HSE predicts that an In dopant on a Cd site (In_Cd) in Cd4Te3S [Pmm2, no. 25] (on the 1a site, fractional coordinates 0, 0, 0) has a transition level above valence band (+1/0) of 1.34 eV and a transition level below conduction band (+1/0) of 0.01 eV.

r2SCAN with HSE06 band edges gives Br on N's site in Li6NBr3 [Ibca] (site 8a at 0 0 0) (remark: further charges may be stable) a transition level above valence band (+2/+1) of 2.67 eV, a transition level below conduction band (+2/+1) of 0.81 eV and a transition level above valence band (+1/0) of 3.29 eV.

DD-RSH-CAM predicts that a Se vacancy defect (v_Se) in Ag2CdSiSe4 [I-42m, no. 121] has a transition level above valence band (+2/0) of 0.80 eV, a transition level below conduction band (+2/0) of 1.00 eV, a transition level above valence band (0/-1) of 1.25 eV and a transition level below conduction band (0/-1) of 0.55 eV.

HSE gives a Co dopant on a Ca site (Co_Ca) in CaAu2O4 [I4_1/a, no. 88] a transition level above valence band (+1/0) of 0.46 eV and a transition level below conduction band (+1/0) of 2.89 eV.

HSE predicts that H in an interstitial position (H_i) in Ca2B6O11 (dicalcium hexaborate) [P2_1/c, no. 14] has a transition level above valence band (+1/-1) of 3.88 eV and a transition level below conduction band (+1/-1) of 3.64 eV.

r2SCAN with HSE06 band edges predicts that a Li dopant on a Zn site (Li_Zn) in zinc silicate-II (remark: further charges may be stable) has a transition level above valence band (0/-1) of 1.40 eV and a transition level below conduction band (0/-1) of 3.34 eV.

HSE predicts that a P vacancy defect (v_P) in Ba2MgGa2P4 [C2/m, no. 12] (site multiplicity 4, Wyckoff letter i, coordinates 0.48, 0, 0.23) has a transition level above valence band (+3/+1) of 0.32 eV and a transition level below conduction band (+3/+1) of 0.59 eV.

r²SCAN predicts that holes trapped by the film itself in melt-quenched amorphous HfO2 (mean across sites) (remark: the same calculation in HSE06 failed its lab check; a learned potential made the glass) has a transition level above valence band (+2/+1) of 0.81 eV, a transition level above valence band (+1/0) of 0.35 eV and a transition level above valence band (+2/0) of 0.58 eV.

HSE gives S on Al's site in amorphous Al2O3 (mean over sites) (remark: this method failed its lab check; a learned potential made the glass) a transition level above valence band (+3/+2) of 2.54 eV, a transition level below conduction band (+3/+2) of 2.93 eV, a transition level above valence band (+2/+1) of 0.49 eV, a transition level below conduction band (+2/+1) of 4.97 eV, a transition level above valence band (+1/0) of 3.54 eV and a transition level below conduction band (+1/0) of 1.92 eV.

DD-RSH-CAM gives an O vacancy defect (v_O) in Na2UO2(P2O7) [Pna2_1, no. 33] (on the 4a site, fractional coordinates 0.22, 0.53, 0.25) (remark: further charges may be stable) a transition level above valence band (+2/+1) of 1.08 eV, a transition level below conduction band (+2/+1) of 6.40 eV, a transition level above valence band (+1/0) of 3.57 eV and a transition level below conduction band (+1/0) of 3.91 eV.

HSE predicts that a Cl vacancy defect (v_Cl) in Sr2(CN2)Cl2 [C2/m, no. 12] has a transition level above valence band (+1/0) of 3.80 eV, a transition level below conduction band (+1/0) of 1.66 eV, a transition level above valence band (0/-1) of 4.77 eV and a transition level below conduction band (0/-1) of 0.70 eV.

PBE0 gives the N-Y pair (N_O–Y_Zr) in zircon (ZrSiO4) (remark: the host may rearrange around N_O–Y_Zr(+1)) a transition level above valence band (+1/0) of 1.93 eV.